[r2SCAN] GdIrGe in Pnma, no. 62: average formation energy E_f for a vacancy set = 1.75 eV
[HSE06] Zr4ON in C2/c: computed energy gap = 0.0 eV